Computed values

Compound & Symmetry & Case & Method & Remark & Result & experiment \\
\hline
wurtzite BeO & - & Li_Be center & r²SCAN with HSE06 band edges & further charges may be stable & zero-phonon line energy E_ZPL for capture of an electron by the defect with charge 0 7.72 eV; lattice reorganization energy λ (e⁻ capture, initial q = 0) 1.35 eV; average vibrational quantum for electron capture by a centre of charge 0 107 meV; lower-bound Huang-Rhys factor for capture of an electron by the defect with charge 0 12.6; classical energy barrier to non-radiative electron capture by the defect in charge state 0 7.54 eV; peak photon energy emitted if electron capture by the 0 charge state is radiative 6.37 eV & - \\
RuIBr2 & Amm2 & - & r²SCAN+rVV10 & - & zz component of the Ru electric-field-gradient tensor in its principal axis system 14.2 ×10²¹ V/m²; Ru quadrupolar asymmetry parameter ηQ 0.13; Ru quadrupolar coupling constant CQ (absolute value) 158 MHz; highest ν_NQR(Ru) 47.1 MHz; zz component of the I electric-field-gradient tensor in its principal axis system -69.1 ×10²¹ V/m²; I quadrupolar asymmetry parameter ηQ 0.09 & - \\
Sc7Al3 & Cmmm & wavelength: 800, thickness: 10 & r²SCAN, from the optical spectrum & - & free-carrier plasma frequency ωp 2.11 eV & - \\
MnGaGe & I4/mmm & - & r2SCAN & - & computed VBM–CBM gap 0.00 eV & - \\
SnNi3 & I4/mmm & - & PBEsol+DMFT & - & highest long-lived on-site d-electron moment in the paramagnetic (PM) phase 0.144 μB; largest unscreened (instantaneous) d-shell local moment 0.986 μB; quasi-particle mass in units of the bare band mass 1.550 & - \\
monoclinic MgV2O6 (001) covered by rhombohedral NaInSe2 (11-20) & - & - & r²SCAN+rVV10 & - & ideal work of separation 0.55 J/m^2; shortest interatomic distance across the interface 2.25 Å; interfacial dipole shift -0.38 eV & - \\
YNiGa5 & P4/mmm & - & r2SCAN & - & wavelength of the dip in R(λ) 700 nm; reflectivity at the dip 58 % & - \\
chalcopyrite AgGaSe2 & - & - & r2SCAN & - & F_vib(50 K) 24 meV atom⁻¹; F_vib(100 K) 17 meV atom⁻¹; F_vib(200 K) -9 meV atom⁻¹; F_vib(298 K) -46 meV atom⁻¹; F_vib(600 K) -204 meV atom⁻¹; F_vib(1000 K) -473 meV atom⁻¹ & - \\
ordered Hf0.75Ti0.25P & P3m1 & at 5 GPa & PBEsol & - & atomic volume 16.4 Å³ per atom & - \\
rock-salt KCl & - & migration of the Cl vacancy, 1+ charge state & RPA+ on r²SCAN's orbitals & - & single-hop diffusion barrier at the shortest hop distance of 4.45 Å 0.74 eV & - \\
weberite-type La3TaO7 & Cmcm & -1% uniaxial strain along [100] & RS-DDH & - & computed VBM–CBM gap 5.58 eV & unstrained La3TaO7 (orthorhombic weberite, Cmcm): band gap 4.6 eV \\
Sc3VO4Br4 & Fmm2 & at 6 GPa & r²SCAN+D3(BJ) & - & lowest optical phonon frequency at Γ (imaginary shown as negative) 52.08 1/cm & - \\
36H-SiC & P3m1 & - & r2SCAN & - & single-crystal elastic constant C11 523 GPa; single-crystal elastic constant C12 110 GPa; single-crystal elastic constant C13 51.7 GPa; single-crystal elastic constant C33 575 GPa; single-crystal elastic constant C44 175 GPa; single-crystal elastic constant C14 -0.1 GPa & - \\
SrIrPt & Imma & - & r2SCAN & - & spectral extent of optical hyperbolicity 0.00 eV; average interband contribution to Im(ε) in the 800–2500 nm range 46 & - \\
CsCl-type YAg (110) covered by hexagonal Zr (10-10), lattice match 2 & - & - & r²SCAN+rVV10 & - & ideal work of separation 2.58 J/m^2; shortest interatomic distance across the interface 2.77 Å; contact potential difference (CPD) 0.305 eV & - \\
α-B & R-3m & B_i center & r²SCAN with HSE06 band edges & further charges may be stable & unpaired electron count at charge +1 0.00 & - \\